{"formula": "Co2PtPd", "sg": "Pmmm, No. 47", "xc": "EAM (force field)", "conventional cell volume (Z = 1) [Å³]": 51.86}
{"formula": "orthorhombic perovskite lanthanum manganese oxide", "xc": "r²SCAN+U+rVV10", "volume of the unit cell (Z = 4) [Å³]": 240.0}
{"formula": "UCo2", "sg": "Fd-3m", "xc": "SevenNet-l3i5 (machine-learned potential)", "unit-cell volume [Å³]": 331.5, "number of atoms in the cell": 24}
{"formula": "In3AlN3As", "sg": "Cm, No. 8", "xc": "DFT (LDA)", "cell volume V (16 atoms) [Å³]": 259.5}
{"formula": "SrB2Se4", "sg": "Cccm, No. 66", "xc": "DFT-PBEsol", "unit cell volume [Å³]": 614.3, "number of atoms in the cell": 28}
{"formula": "ordered Sn0.5Ge0.5N", "sg": "Ima2, No. 46", "xc": "MACE-MPA-0 (machine-learned potential)", "cell volume V (16 atoms) [Å³]": 229.2, "volume per atom [Å³]": 14.33}
{"formula": "Ag3InTiSe4", "sg": "P-43m", "xc": "r²SCAN+rVV10", "unit-cell volume (Z = 1) [Å³]": 248.8, "volume per atom [Å³]": 27.64}
{"formula": "WSnTe4", "sg": "P3m1, No. 156", "xc": "DFT (LDA)", "conventional cell volume (Z = 1) [Å³]": 161.4}
{"formula": "Cs2AgVO4", "sg": "Cmc2_1, No. 36", "xc": "PBE+U", "volume of the unit cell (32 atoms) [Å³]": 704.6, "volume per atom [Å³]": 22.02}
{"formula": "Sr4SiGeO8", "sg": "F222, No. 22", "xc": "SevenNet-0 (machine-learned potential)", "cell volume V [Å³]": 901.2, "number of atoms in the cell": 56}
{"formula": "Hf2Ni2Bi3", "sg": "R3m, No. 160", "xc": "DFT (LDA)", "cell volume V (hexagonal axes) [Å³]": 471.2, "number of formula units Z": 3}
{"formula": "Mg2CdO3", "sg": "P-3m1, No. 164", "xc": "PET-OMat-S+D3(BJ) (machine-learned potential)", "unit cell volume (Z = 1) [Å³]": 63.87}
{"formula": "Al2HfN", "sg": "Immm, No. 71", "xc": "DFT-r2SCAN", "unit cell volume [Å³]": 113.4, "number of formula units Z": 2, "volume per atom [Å³]": 14.18}
{"formula": "SrSn2O3", "sg": "Pcca, No. 54", "xc": "r²SCAN+rVV10", "unit cell volume (24 atoms) [Å³]": 540.2}
{"formula": "Hf2ZrSnO8", "sg": "Pmm2", "xc": "DFT-PBEsol", "volume of the conventional unit cell (Z = 1) [Å³]": 133.0}
{"formula": "TaPt6Ga", "sg": "P4/mmm, No. 123", "xc": "DFT-PBEsol", "cell volume (8 atoms) [Å³]": 120.9, "volume per atom [Å³]": 15.11}